Calculated properties

## tetragonal Cd₄SSe₂Te (space group I4̄2m)
DFT-r2SCAN results
unit cell volume: 472.1 Å³
number of formula units Z: 2

## orthorhombic Cs₂FeVO₅ (space group Ima2)
r2SCAN+U results
unit cell volume: 726.5 Å³
number of formula units Z: 4

## orthorhombic CoPtAuCu (space group Pmm2)
SevenNet-0 (machine-learned potential) results
unit cell volume (4 atoms): 57.55 Å³

## orthorhombic Sr₂GeSe₄ (space group Ama2)
PET-OMAD-S (machine-learned potential) results
unit cell volume: 788.1 Å³
number of atoms in the cell: 28

## rhombohedral NaMoSO (space group R3m)
DFT-r2SCAN results
unit cell volume (hexagonal axes, 12 atoms): 163.6 Å³

## tetragonal IrGe (space group P4/nmm)
DFT-PBEsol results
unit cell volume (4 atoms): 59.73 Å³

## rhombohedral tin ditelluride (space group R3̄m)
SCAN+rVV10 results
unit cell volume (hexagonal axes, Z = 6): 561.8 Å³

## tetragonal Mn₅Ga₂Si (space group I4/mmm)
DFT-r2SCAN results
unit cell volume: 205.6 Å³
number of atoms in the cell: 16

## monoclinic SrCaYInTe₄ (space group P2/m)
DFT-r2SCAN results
unit cell volume: 277.5 Å³
number of atoms in the cell: 8

## cubic FeNbTe (space group F4̄3m)
DFT-r2SCAN results
unit cell volume (12 atoms): 211.2 Å³

## orthorhombic ZrTiCu (space group Cmmm)
DFT-HSE06 results
unit cell volume: 209.6 Å³
number of formula units Z: 4

## cubic ScHfMo₄ (space group F4̄3m)
SCAN results
unit cell volume: 427.0 Å³
number of formula units Z: 4

## hexagonal MgHgO₂ (space group P6₃/mmc)
DFT-r2SCAN results
unit cell volume: 106.9 Å³
number of formula units Z: 2
volume per atom: 13.36 Å³

## tetragonal Sc₂IrCd (space group P4/mmm)
DFT-r2SCAN results
unit cell volume (Z = 1): 76.56 Å³
volume per atom: 19.14 Å³

## orthorhombic SrPbHf₂O₆ (space group Imm2)
DFT-PBEsol results
unit cell volume (20 atoms): 271.1 Å³

## beta-WB (space group Cmcm)
PET-MAD-S 1.6 (machine-learned potential) results
unit cell volume (8 atoms): 82.80 Å³

## WN (space group P63/mmc)
r2SCAN-L results
unit cell volume (Z = 4): 81.95 Å³

## monoclinic NaAl₂O₂(PO₄) (space group C2/c)
DFT-r2SCAN results
unit cell volume (Z = 4): 461.6 Å³
volume per atom: 11.54 Å³

## CaY2O4 (space group Cmcm)
MACE-MPA-0 (machine-learned potential) results
unit cell volume (Z = 4): 405.6 Å³
volume per atom: 14.49 Å³

## rhombohedral VWN₂ (space group R3̄m)
PET-OMAD-S (machine-learned potential) results
remark: doubtful: it relaxed to a cell whose proportions differ from the given one's by over 8%
unit cell volume (hexagonal axes): 111.1 Å³
number of atoms in the cell: 12

## orthorhombic IrCoRhAl₄ (space group Amm2)
DFT-HSE06 results
unit cell volume (14 atoms): 195.8 Å³

## tetragonal LaSc₂Cu (space group P4mm)
WC results
unit cell volume: 91.91 Å³
number of atoms in the cell: 4
volume per atom: 22.98 Å³

## tetragonal perovskite SnTiO₃
DFT-PBEsol results
unit cell volume: 64.62 Å³
number of formula units Z: 1

## orthorhombic LiScSn₂ (space group Cmcm)
DFT-r2SCAN results
unit cell volume: 353.3 Å³
number of atoms in the cell: 16